Calculated properties

According to r²SCAN, the Ga2AsSb (001)–V3Si interface has a specific interface energy γi of 1.17 J/m2.